Calculated properties

Q: What does r²SCAN give for HgFeO3 (R-3c, #167)?
A: The magnetization M is 0.80 Bohr magnetons per atom.

Task: estimate the r²SCAN result for K4LiNb3O10 (P63mc, #186).
Answer: magnetization M 0.00 Bohr magnetons per atom

Q: What does r²SCAN give for CaMgIn4 (P4/mmm)?
A: The magnetization M is 0.00 Bohr magnetons per atom.

Task: estimate the r²SCAN result for Cs2AgIrO5 (Fmm2, #42).
Answer: magnetization M 0.00 Bohr magnetons per atom

Q: What does PBE give for Be2SiC2 (P63mc)?
A: The magnetization M is 0.00 Bohr magnetons per atom.

Task: estimate the r²SCAN result for Li3Mo6S8 (R3, #146) (remark: the magnetic order is undecided).
Answer: magnetization M 0.06 Bohr magnetons per atom

Q: What does r2SCAN+rVV10 give for NaBe2(BO3)F2 (NBBF) (R-3c, #167)?
A: The magnetization M is 0.00 Bohr magnetons per atom.

Task: estimate the r2SCAN+rVV10 result for Si2(CN2)N2 (Aea2, #41).
Answer: magnetization M 0.00 Bohr magnetons per atom

Task: estimate the PBEsol result for Fe2CoPdNi4 (Pmmm, #47).
Answer: magnetization M 1.29 Bohr magnetons per atom

Q: What does LDA give for L12 Fe3Ge?
A: The magnetization M is 1.56 Bohr magnetons per atom.
Experimentally, Fe3Ge (Pm-3m) has a saturation moment per atom of 1.65 μB (cubic).

Q: What does r2SCAN+rVV10 give for RbF·2H2O (P4mm, #99)?
A: The magnetization M is 0.00 Bohr magnetons per atom.

Q: What does r2SCAN+rVV10 give for Cs2CaScI6 (P-6m2)?
A: The magnetization M is 0.00 Bohr magnetons per atom.

Q: What does HSE06 give for Ba3Lu2Hf3O12 (R3, #146)?
A: The magnetization M is 0.00 Bohr magnetons per atom.

Q: What does r²SCAN give for LiNbPd2 (Fm-3m, #225)?
A: The magnetization M is 0.00 Bohr magnetons per atom.

Task: estimate the rev-vdW-DF2 result for P4O8 (phosphorus tetroxide) (C2/c, #15).
Answer: magnetization M 0.00 Bohr magnetons per atom

Q: What does r²SCAN give for LiHCO3·H2O (P1, #1)?
A: The magnetization M is 0.00 Bohr magnetons per atom.